Calculated properties

When the junction between Si0.875Ge0.125 and Si0.875Sn0.125 (substrate: Ge(001)) is calculated with HSE06+SOC, the calculated first layer's gap is 0.494 eV.